DFT results

PdPtBi in C2/m, no. 12 / r2SCAN / width of hyperbolic range: 0.00 eV / mean interband ε2 from 800 to 2500 nm: 43
KNaCd2Bi2 in P4mm, no. 99, constrained to the KNaMg2Bi2 lattice / r2SCAN / lowest optical phonon at the zone centre (negative if imaginary): 20.79 cm⁻¹
Fm-3m PbS(100) on P-4m2 AlGaAs2(100) [zincblende (110)] / r2SCAN+rVV10 / work of separation: 0.65 J/m² / shortest distance across: 2.29 Å / interface dipole: -1.46 eV
NiVSe4 in P2/m, no. 10 / HSE06 / calculated band gap: 0.0 eV
Pt5CuAg2 in I4/mmm / r2SCAN / formation energy: -0.1 eV/atom
anti-Ruddlesden–Popper Ca4Bi2O (001), top layer Ca, then Bi, from the bulk band edges / HSE06 / surface electron affinity: 2.6 eV
Tl2NbO3F in I4mm, no. 107 / vdW-DF2 / volume: 18 Å³/atom
La2AuGaAl6 in P4mm / r2SCAN / plasma frequency: 2.51 eV / rms Fermi velocity: 4.61 ×10⁵ m/s / resistivity times mean free path: 39.3 ×10⁻¹⁶ Ω m² / lowest plasma frequency: 1.92 eV / highest plasma frequency: 2.76 eV / resistivity times mean free path along best axis: 33.5 ×10⁻¹⁶ Ω m²
BaAg4Al6 in P-6m2 / r2SCAN / resistivity times mean free path along worst axis: 28.0 ×10⁻¹⁶ Ω m²
CeAgGe in P6_3mc, no. 186, evaluated at temperature T = 600 K / r2SCAN / lattice thermal conductivity: 1.4 W/(m K) / isotopically pure lattice thermal conductivity: 1.4 W/(m K) / lattice thermal conductivity in 100 nm grains: 1.1 W/(m K) / lattice thermal diffusivity: 0.79 mm²/s / isochoric heat capacity: 1.78 MJ/(m³ K) / heat capacity weighted anharmonic linewidth percent of frequency: 3.9
La2PtCuSi4 in Amm2 / r2SCAN / shear modulus: 63.7 GPa / Young's modulus: 160 GPa / Poisson ratio: 0.26 / density: 7.00 g/cm³ / hydrostatic bulk modulus: 110 GPa / universal anisotropy index: 0.14
monoclinic Nb2Se3 (10-1)/MoSi2-type TaNi2 (112) junction / r2SCAN+rVV10 / work of separation: 1.71 J/m² / shortest distance across: 2.22 Å / contact potential: 0.97 eV
BaMgZn3 in P4_2/mmc, no. 131 / r2SCAN / states at the Fermi level: 0.61 per eV per atom
Ir2Co3PtAl2 in Pmmm, no. 47, (001) plane strained biaxially by -0.5% / PBEsol+DMFT / largest lasting moment of a d shell in the paramagnet: 0.756 μB / largest instantaneous moment of a d shell: 1.608 μB / mass enhancement of the quasiparticles: 1.800
Hf2PSe2 in R-3m, no. 166, two-dimensional (2D) nanosheet, 3 monolayers / r2SCAN+D3(BJ) / cleavage energy: 0.4 J/m2
YScTe3 in P21/m, (10-1) surface, ending in Te over Te and Sc / r2SCAN+rVV10 / tensile surface stress averaged over directions: 0.4 N/m
TaPd2Pt8 in C2/m, no. 12 / r2SCAN (remark: metallic, and in good metals electrons carry most of the heat) / bulk over shear modulus: 3.10 / longitudinal sound speed: 4.31 km/s / transverse sound speed: 2.05 km/s / mean sound speed: 2.31 km/s / Debye temperature: 276 K / minimum lattice thermal conductivity: 0.76 W/(m K)
Lu2Os2Si2C in C2/m, no. 12 / r2SCAN / field gradient Vzz (Lu): -5.96 ×10²¹ V/m² / quadrupole coupling size (Lu): 503 MHz / highest NQR line (Lu): 108 MHz / field gradient Vzz (Si): 3.23 ×10²¹ V/m² / field gradient's asymmetry (Si): 0.85
DyNbO4 in I4_1/a, no. 88, substitutional vanadium impurity at the Nb site / r2SCAN with HSE06 band edges (remark: further charges may be stable) / unpaired electrons (charge +2): 0.00 / unpaired electrons (charge 0): 0.00 / unpaired electrons (charge -1): 1 / unpaired electrons (charge -2): 2
ZrFeCoAl in F-43m, no. 216 / r2SCAN / nearest neighbours (Fe–Al): 2.64 Å / nearest neighbours (Zr–Co): 2.64 Å
Zn2Al2O5 in Ima2, no. 46 / HSE06 / calculated band gap: 4.0 eV
Ce(HCO2)3 in R3m / r2SCAN+U shifted to the HSE06 gap / onset of direct absorption at 1 per μm: 4.41 eV / calculated onset above band gap: 0.08 eV / onset of direct absorption at 10 per μm: 7.35 eV / direct absorption at 589 nm: 0.00 per μm / efficiency of an ideal solar cell 0.5 μm thick by direct absorption: 0.0 %
SrMgSi3 in I-4m2, no. 119 / PET-MAD-S 1.6 (machine-learned potential) / shear modulus (Hill average): 11.95 GPa / Young's modulus (Hill average): 33.53 GPa / elastic constant C11: 85.71 GPa / elastic constant C12: 33.60 GPa / elastic constant C13: 51.52 GPa / elastic constant C33: 75.69 GPa
GaAsO4 in I-4, no. 82 / r2SCAN / energy above hull: 15 meV/atom / cohesive energy: 4.48 eV/atom / density: 3.57 g/cm³; vs experiment: GaAsO4 (hexagonal, P3121): density = 4.2 g/cm³ (calculated from X-ray cell)
Cs4CeSm3S8 in R-3m / r2SCAN+rVV10 / formation energy: -2.1 eV/atom
rock-salt CrN / AM05 (remark: in its own antiferromagnetic order) / net magnetic moment: 0.0 μB/atom
Gd3Ag3Ge2Si in P-62m, no. 189 / r2SCAN / mean Bader charge (Gd): 1.53 e / mean Bader charge (Ag): -0.43 e / mean Bader charge (Ge): -1.29 e / mean Bader charge (Si): -0.73 e
ScZr3Ni2 in Pmc2_1, no. 26 / r2SCAN / field gradient Vzz (Sc): -1.59 ×10²¹ V/m² / field gradient's asymmetry (Sc): 0.45 / quadrupole coupling size (Sc): 8.47 MHz / highest NQR line (Sc): 1.78 MHz
Ba2CoFe2O7 in P-42_1m, no. 113 / r2SCAN+U / largest atomic moment: 3.58 μB / magnetisation: 0.30 T / lead of parallel spins over the best other order: -274 meV per magnetic atom
rutile GeO2 in P4_2/mnm, no. 136, V_O-V_O / PBE0 / binding energy (positive if they attract) (v_O(0) + v_O(+2) → v_O–v_O(+2)): 1.92 eV / binding energy (positive if they attract) (v_O(0) + v_O(+1) → v_O–v_O(+1)): 1.71 eV / binding energy (positive if they attract) (v_O(0) + v_O(0) → v_O–v_O(0)): 1.19 eV
Ti2TaPd9 in P4/mmm, no. 123 / r2SCAN / states at the Fermi level: 0.64 per eV per atom
Sc4HO2 in P-42m, no. 111 / r2SCAN+rVV10 / calculated band gap: 0.0 eV